Computed values

ReO3-type AlF3 / r2SCAN+rVV10 / unit cell volume (4 atoms): 46.20 Å³